Simulation summary

AmLi3As2 (P-3m1) | r2SCAN | states at Fermi level with spin-orbit coupling: 0.47 per eV per atom
Ag3Au8Al2 (P2/m) | r2SCAN | states at Fermi level with spin-orbit coupling: 0.29 per eV per atom
ReN2 (P21/c) | r2SCAN | states at Fermi level with spin-orbit coupling: 0.03 per eV per atom
AgIr2S4 (Fd-3m) | r2SCAN | states at Fermi level with spin-orbit coupling: 0.64 per eV per atom